Simulation summary

compound; space group; theory; remark; result
ZnAl2Te4 (zinc aluminum telluride); P-42m; r2SCAN+rVV10; -; "C11 60.9 GPa; C12 35.6 GPa; C13 28.9 GPa; C33 60.7 GPa; C44 30.8 GPa; C66 36.7 GPa"
GaAl2B28; P1; r2SCAN; -; "C24 58.4 GPa; C25 7.4 GPa; C26 24.6 GPa; C34 18.6 GPa; C35 -36.5 GPa; C36 6.0 GPa"
LaTi2Ni2; I4/mmm; r2SCAN; -; "C11 164 GPa; C12 87.0 GPa; C13 72.8 GPa; C33 120 GPa; C44 25.5 GPa; C66 54.1 GPa"
C14H14Cu2I2N4; C2/c; r2SCAN+rVV10; -; C46 -2.1 GPa
TiIr2Al8; Immm; r2SCAN; -; "C11 255 GPa; C12 98.8 GPa; C13 112 GPa; C22 219 GPa; C23 76.6 GPa; C33 239 GPa"
SrCrSn(PO4)3; R-3; r2SCAN+U; -; C15 2.1 GPa
Ca3NiMnO6; R-3c; r2SCAN+U; -; "C11 230 GPa; C12 85.2 GPa; C13 66.3 GPa; C33 316 GPa; C44 74.3 GPa; C14 9.7 GPa"
Pd2Au3Sn8; P2/m; r2SCAN; -; C46 17.4 GPa
La5InTe4; I4/m; r2SCAN+rVV10; -; C16 23.3 GPa
YMn2Al2C; P4/mmm; r2SCAN; -; "C11 210 GPa; C12 43.3 GPa; C13 60.5 GPa; C33 183 GPa; C44 79.2 GPa; C66 74.8 GPa"
ZrSnSe3; C2/m; r2SCAN+rVV10; -; "C11 55.0 GPa; C12 18.1 GPa; C13 13.3 GPa; C22 87.1 GPa; C23 19.8 GPa; C33 39.3 GPa"
Cu2ZrSe2S; C2/m; r2SCAN; -; "C11 104 GPa; C12 35.8 GPa; C13 34.8 GPa; C22 116 GPa; C23 33.1 GPa; C33 62.2 GPa"
La2ZnCrO6; P-1; r2SCAN+U; -; "C45 20.5 GPa; C46 2.1 GPa; C56 -1.4 GPa"
C6H8Cl4N4Pd; P21/c; r2SCAN+rVV10; -; C46 5.5 GPa
AuBi; Cmcm; r2SCAN; elastically unstable; "C44 23.3 GPa; C55 44.3 GPa; C66 -1.1 GPa"
Rb5AgAs2; P63/mmc; r2SCAN+rVV10; elastically unstable; "C11 29.8 GPa; C12 14.6 GPa; C13 5.6 GPa; C33 41.9 GPa; C44 -1.0 GPa"